| formula | symmetry | case | functional | remark | result |
|---|---|---|---|---|---|
| Nb2Mo2CN3 | P2/m | (110) surface, 12.7 Å film | r2SCAN | - | mean nearest-neighbour distance 2.136 Å; distance between the top and bottom atomic planes of the slab 11.63 Å; smallest interatomic separation 2.047 Å |
| Ga5Al2P3Sb4 | R3m | +3% biaxial strain in the (0001) plane, other dimensions held | r2SCAN | - | mean nearest-neighbour distance 2.517 Å; minimum distance from Sb to its nearest neighbors 2.635 Å; d_max from Sb to its first coordination shell 2.681 Å |
| (110) Heusler Ni2CuSb surface | - | 8.3 Å film | r2SCAN | - | mean nearest-neighbour distance 2.477 Å; distance between the top and bottom atomic planes of the slab 7.067 Å; smallest interatomic separation 2.458 Å |
| Zr3S2Se4 | P-3m1 | on the lattice of Pt3S2Se4 | r2SCAN+D3(BJ) | - | mean nearest-neighbour distance 2.581 Å; ⟨d⟩ from the Zr site to its 6 NNs 2.581 Å |
| (10-10) Sr2Zn6Ga3 surface | #189 | 13.3 Å film | r2SCAN | - | mean nearest-neighbour distance 2.657 Å; distance between the top and bottom atomic planes of the slab 11.68 Å; smallest interatomic separation 2.502 Å |
| ZnGa2SnO6 | R3 | +3% uniaxial strain along [11-20], other dimensions held | HSE06 | - | mean nearest-neighbour distance 1.964 Å; minimum distance from Zn to its nearest neighbors 2.041 Å; d_max from Zn to its first coordination shell 2.315 Å |
| niobium pentoxide | #12 | +2.25% shear strain between [100] and [010] | HSE06 | - | mean nearest-neighbour distance 1.843 Å; minimum distance from Nb to its nearest neighbors 1.805 Å; d_max from Nb to its first coordination shell 2.121 Å |
| (010) W3Mo2Ni surface | #38 | 9.7 Å film | r2SCAN | - | mean nearest-neighbour distance 2.536 Å; distance between the top and bottom atomic planes of the slab 7.949 Å; smallest interatomic separation 2.406 Å |
| ZrSi2 | P6422 | on the lattice of TaSi2 | r2SCAN | - | mean nearest-neighbour distance 2.565 Å; ⟨d⟩ from the Zr site to its 10 NNs 2.700 Å |
| Sn8S3SeTe4 | R-3m | on the lattice of Pb8S3SeTe4 | r2SCAN | - | mean nearest-neighbour distance 3.086 Å; ⟨d⟩ from the Sn site to its 6 NNs 3.141 Å |
| (11-20) Zr2In surface | #194 | 10.0 Å film | r2SCAN | - | mean nearest-neighbour distance 2.957 Å; distance between the top and bottom atomic planes of the slab 7.810 Å; smallest interatomic separation 2.899 Å |
| MgPb3Se2Te2 | Cmm2 | on the lattice of MgHg3Se2Te2 | r2SCAN | - | mean nearest-neighbour distance 2.668 Å; ⟨d⟩ from the Pb site to its 4 NNs 2.893 Å |
| NbCu3 | #129 | on the lattice of NbAu3 | r2SCAN | doubtful: two programs disagree under PBEsol | mean nearest-neighbour distance 2.781 Å |
| delta-gallium selenide | - | +2.4% uniaxial strain along [1-100], other dimensions held | HSE06+D3 | - | mean nearest-neighbour distance 2.459 Å; minimum distance from Se to its nearest neighbors 2.467 Å; d_max from Se to its first coordination shell 2.484 Å |
| Ni3Au2CuSn2 | #6 | +2.4% uniaxial strain along [100], other dimensions held | r2SCAN | - | mean nearest-neighbour distance 2.637 Å; minimum distance from Cu to its nearest neighbors 2.622 Å; d_max from Cu to its first coordination shell 3.012 Å |
| Ca3BeN2O | P4/mmm | on the lattice of Sr3BeN2O | r2SCAN | - | mean nearest-neighbour distance 2.063 Å; average distance from the Ca site to the atoms in its nearest-neighbour shell 2.632 Å |
| Ti3NbMn4 | #47 | +4.5% shear strain between [010] and [100] | r2SCAN | - | mean nearest-neighbour distance 2.533 Å; minimum distance from Mn to its nearest neighbors 2.533 Å; d_max from Mn to its first coordination shell 2.643 Å |
| Pd2CuIn | #123 | +2% biaxial strain in the (110) plane, other dimensions held | r2SCAN | - | mean nearest-neighbour distance 2.786 Å; minimum distance from Pd to its nearest neighbors 2.786 Å; d_max from Pd to its first coordination shell 2.930 Å |
| alpha-oxygen | - | at 4.5 GPa | HSE06+D3 | doubtful: two programs disagree under rVV10 | mean nearest-neighbour distance 1.207 Å |
| Sc2TiGa | P4/mmm | on the lattice of Sc2HfGa | r2SCAN | - | mean nearest-neighbour distance 3.004 Å; ⟨d⟩ from the Ti site to its 12 NNs 3.159 Å |
| (100) V4Fe4Ir5 surface | #87 | 4.7 Å film | PBEsol | doubtful | mean nearest-neighbour distance 2.394 Å; distance between the top and bottom atomic planes of the slab 4.578 Å; smallest interatomic separation 2.225 Å |
| zinc titanium nitride | #122 | +3.38% shear strain between [001] and [100] | r2SCAN | - | mean nearest-neighbour distance 1.945 Å; minimum distance from Zn to its nearest neighbors 2.034 Å; d_max from Zn to its first coordination shell 2.050 Å |
| TaNi4Al5 | #123 | +1.5% biaxial strain in the (001) plane, other dimensions held | r2SCAN | - | mean nearest-neighbour distance 2.534 Å; minimum distance from Ni to its nearest neighbors 2.489 Å; d_max from Ni to its first coordination shell 2.505 Å |
| (100) ordered Cd0.8Zn0.2Se0.2Te0.8 surface | #119 | 4.5 Å film | HSE06 | - | mean nearest-neighbour distance 2.661 Å; distance between the top and bottom atomic planes of the slab 2.917 Å; smallest interatomic separation 2.570 Å |
| (010) Zr2Ta3Si4 surface | #14 | 6.8 Å film | r2SCAN | - | mean nearest-neighbour distance 2.566 Å; distance between the top and bottom atomic planes of the slab 5.588 Å; smallest interatomic separation 2.485 Å |
| Sr2W3O8 | #12 | on the lattice of Sr2V3O8 | r2SCAN | - | mean nearest-neighbour distance 2.039 Å; ⟨d⟩ from the W site to its 6 NNs 2.064 Å |
| Ir4Au5Ni | P4/mmm | on the lattice of Ir4Rh5Ni | r2SCAN | - | mean nearest-neighbour distance 2.649 Å; ⟨d⟩ from the Au site to its 12 NNs 2.685 Å |
| Ba3Sc2S6 | #139 | on the lattice of Ba3Lu2S6 | r2SCAN | - | mean nearest-neighbour distance 2.682 Å; ⟨d⟩ from the Sc site to its 5 NNs 2.545 Å |
| Ca2SbBr | #166 | on the lattice of Sr2SbBr | r2SCAN | - | mean nearest-neighbour distance 3.263 Å; ⟨d⟩ from the Ca site to its 6 NNs 3.348 Å |
| Cu2CdPbS4 | #121 | on the lattice of Cu2CdGeS4 | r2SCAN | - | mean nearest-neighbour distance 2.287 Å; ⟨d⟩ from the Pb site to its 4 NNs 2.499 Å |
| (100) Al2BAs3 surface | #119 | 7.5 Å film | PBEsol | - | mean nearest-neighbour distance 2.264 Å; distance between the top and bottom atomic planes of the slab 6.134 Å; smallest interatomic separation 2.037 Å |
| SnPtS2Te2 | #10 | +2.4% biaxial strain in the (001) plane, other dimensions held | rev-vdW-DF2 | - | mean nearest-neighbour distance 2.568 Å; minimum distance from Pt to its nearest neighbors 2.418 Å; d_max from Pt to its first coordination shell 2.726 Å |